Within DFT-HSE06, Cd₃Pb₄S₃Se₄ (R3m, #160) (lattice parameters set to Mg₃Pb₄S₃Se₄ values) is found to have a theoretical lowest direct band-gap energy E_dir of 1.198 eV.

Within DFT-HSE06, HgZn₂Te₃ (P3m1, #156) (+1.2% [11̄00]/[112̄0] shear strain) is found to have a theoretical lowest direct band-gap energy E_dir of 1.039 eV, an E_strain of 0.311 meV atom⁻¹ and a shear stress of 0.269 GPa.

Within evGW0@r²SCAN, C2H5N3S3 (Cc) is found to have a theoretical lowest direct band-gap energy E_dir of 4.116 eV.

SrMgNBr (R3̄m, #166) was studied in WC, where its theoretical lowest direct band-gap energy E_dir equals 1.967 eV.